Cu2MnZr8(PO4)12 (P-1) / r2SCAN+U / abs(CQ) for Mn: 27.1 MHz / max. NQR freq. (Mn): 8.11 MHz
Hf3TiSb2 (Immm) / DFT-r2SCAN / abs(CQ) for Sb: 22.3 MHz / max. NQR freq. (Sb): 6.68 MHz
CuAu4Al (Cmmm) / DFT-r2SCAN / abs(CQ) for Al: 1.15 MHz / max. NQR freq. (Al): 0.340 MHz
Ba2Pt6GaB (R-3m) / DFT-r2SCAN / abs(CQ) for Ga: 47.8 MHz / max. NQR freq. (Ga): 23.9 MHz
LaGaTiO5 (C2/c) / DFT-r2SCAN / abs(CQ) for Ga: 12.6 MHz / max. NQR freq. (Ga): 6.29 MHz / EFG Vzz (Ti): -5.34 ×10²¹ V/m² / η of the EFG at Ti: 0.46 / abs(CQ) for Ti: 31.9 MHz / max. NQR freq. (Ti): 6.68 MHz
BaCa2LaNi (P4/mmm) / DFT-r2SCAN / abs(CQ) for Ca: 4.62 MHz / max. NQR freq. (Ca): 0.988 MHz / EFG Vzz (La): -2.45 ×10²¹ V/m² / η of the EFG at La: 0.00 / abs(CQ) for La: 12.2 MHz / max. NQR freq. (La): 2.61 MHz
Ti2Co2Ir2ZnIn (P-4m2) / DFT-r2SCAN / abs(CQ) for Zn: 0.698 MHz / max. NQR freq. (Zn): 0.210 MHz / EFG Vzz (In): 0.15 ×10²¹ V/m² / η of the EFG at In: 0.00 / abs(CQ) for In: 2.77 MHz / max. NQR freq. (In): 0.462 MHz
HfZrPd4Ga2 (P-6m2) / DFT-r2SCAN / abs(CQ) for Zr: 26.4 MHz / max. NQR freq. (Zr): 7.91 MHz / EFG Vzz (Ga): 11.4 ×10²¹ V/m² / η of the EFG at Ga: 0.00 / abs(CQ) for Ga: 47.2 MHz / max. NQR freq. (Ga): 23.6 MHz
BaSr2Pt2 (P4/mbm) / DFT-r2SCAN / abs(CQ) for Sr: 56.8 MHz / max. NQR freq. (Sr): 9.46 MHz
NbVIr6 (P-6m2) / DFT-r2SCAN / abs(CQ) for V: 2.00 MHz / max. NQR freq. (V): 0.429 MHz
SrLaAuSe2S (Cmcm) / r2SCAN+rVV10 / abs(CQ) for S: 12.8 MHz / max. NQR freq. (S): 7.30 MHz
Zr2NiAs2 (P63/mmc) / DFT-r2SCAN / abs(CQ) for Ni: 7.03 MHz / max. NQR freq. (Ni): 3.51 MHz
SrMnSbF (P4/nmm) / DFT-r2SCAN / abs(CQ) for Mn: 7.83 MHz / max. NQR freq. (Mn): 2.35 MHz / EFG Vzz (Sb): -3.92 ×10²¹ V/m² / η of the EFG at Sb: 0.00 / abs(CQ) for Sb: 51.5 MHz / max. NQR freq. (Sb): 15.5 MHz
CaCrIrO6 (P-31c) / DFT-r2SCAN / abs(CQ) for Cr: 2.59 MHz / max. NQR freq. (Cr): 1.37 MHz / EFG Vzz (O): 5.72 ×10²¹ V/m² / η of the EFG at O: 0.33 / abs(CQ) for O: 3.54 MHz / max. NQR freq. (O): 1.04 MHz
RbHgI3·H2O (Cc) / r2SCAN+rVV10 / abs(CQ) for O: 9.52 MHz / max. NQR freq. (O): 2.61 MHz
ZrTi2Ni9 (R-3m) / DFT-r2SCAN / abs(CQ) for Ti: 5.94 MHz / max. NQR freq. (Ti): 1.27 MHz
Rb2K2ZnAs2 (R-3m) / r2SCAN+rVV10 / abs(CQ) for K: 0.087 MHz / max. NQR freq. (K): 0.044 MHz / EFG Vzz (Zn): -15.8 ×10²¹ V/m² / η of the EFG at Zn: 0.00 / abs(CQ) for Zn: 46.6 MHz / max. NQR freq. (Zn): 14.0 MHz
Rb2LiGaSb2 (Ibam) / r2SCAN+rVV10 / abs(CQ) for Li: 0.082 MHz / max. NQR freq. (Li): 0.046 MHz / EFG Vzz (Ga): 0.96 ×10²¹ V/m² / η of the EFG at Ga: 0.19 / abs(CQ) for Ga: 3.96 MHz / max. NQR freq. (Ga): 1.99 MHz
CaAg8Al4 (I4/mmm) / DFT-r2SCAN / abs(CQ) for Al: 2.61 MHz / max. NQR freq. (Al): 0.780 MHz
CaZnMn3Si5O15 (P-1) / r2SCAN+U / abs(CQ) for Zn: 26.9 MHz / max. NQR freq. (Zn): 7.73 MHz
K2Ti(OH)6 (R-3) / r2SCAN+rVV10 / abs(CQ) for Ti: 2.52 MHz / max. NQR freq. (Ti): 0.540 MHz / EFG Vzz (O): 12.4 ×10²¹ V/m² / η of the EFG at O: 0.23 / abs(CQ) for O: 7.67 MHz / max. NQR freq. (O): 2.28 MHz
BaCrC (P4/nmm) / r2SCAN+rVV10 / abs(CQ) for Cr: 32.7 MHz / max. NQR freq. (Cr): 16.4 MHz / EFG Vzz (C): 2.16 ×10²¹ V/m² / η of the EFG at C: 0.00
YCo3ZnB (P6/mmm) / DFT-r2SCAN / abs(CQ) for Zn: 14.6 MHz / max. NQR freq. (Zn): 4.39 MHz / EFG Vzz (B): -0.41 ×10²¹ V/m² / η of the EFG at B: 0.00 / abs(CQ) for B: 0.400 MHz / max. NQR freq. (B): 0.200 MHz
SrMg2In4 (I4/mmm) / DFT-r2SCAN / abs(CQ) for Mg: 4.90 MHz / max. NQR freq. (Mg): 1.47 MHz / EFG Vzz (In): 2.38 ×10²¹ V/m² / η of the EFG at In: 0.26 / abs(CQ) for In: 44.4 MHz / max. NQR freq. (In): 7.36 MHz